{"compound": "ZnO", "space_group": "R3m, rhombohedral", "method": "HSE06", "theoretical E_g [eV]": 2.44, "measured": "ZnO (P63mc): band gap = 3.2 eV (300 K)"}
{"compound": "Fe2ScOsO8", "space_group": "Cmmm, orthorhombic", "method": "HSE06", "theoretical E_g [eV]": 1.41}